Computed values

At the r2SCAN meta-GGA level, GaNiMo (space group I4mm, No. 107) shows a density of states within about 0.2 eV of the Fermi level of 0.639 states/eV per atom, a mean Fermi velocity of 3.855 10⁵ m/s, a Drude plasma energy (mean over directions) of 5.003 eV, a Drude plasma energy (in the basal plane) of 5.371 eV, a Drude plasma energy (along c) of 4.170 eV and a resistivity times mean free path, ρλ (mean over directions) of 9.643 10⁻¹⁶ Ω m².